Computed values

formula & symmetry & method & result \\
\hline
orthorhombic Ca$_{5}$Al$_{2}$As$_{6}$ (calcium aluminum arsenide) & Pbam, orthorhombic & r2SCAN meta-GGA & cell volume 621.9 Å³; number of formula units Z 2; volume per atom 23.92 Å³ \\
Sr2PdAuIn4 & Amm2 & r2SCAN meta-GGA & conventional cell volume (16 atoms) 404.0 Å³ \\
monoclinic Ge$_{8}$S$_{3}$Se$_{2}$Te$_{3}$ & C2/m, monoclinic & DFT (PBEsol) & volume of the conventional unit cell (32 atoms) 708.0 Å³ \\
tetragonal Sr$_{2}$BiBr$_{2}$ (strontium bismuth bromide) & I4/mmm, tetragonal & r2SCAN meta-GGA & volume of the conventional unit cell (Z = 2) 365.4 Å³; volume per atom 36.54 Å³ \\
PbBr2 & P42/mnm & LAK & unit cell volume (6 atoms) 241.3 Å³; volume per atom 40.21 Å³ \\
In2Al3AsSb4 & R3m & PET-OMat-S (machine-learned potential) & unit-cell volume (hexagonal axes) 937.7 Å³; number of atoms in the cell 30 \\
BaCaGa6SiGe & Amm2 & r2SCAN meta-GGA & volume of the conventional unit cell (20 atoms) 425.2 Å³ \\
trigonal Ni-Cu compound Ni$_{2}$Cu & P$\bar{3}$m1, trigonal & DFT (PBE) & unit cell volume 33.59 Å³; number of formula units Z 1 \\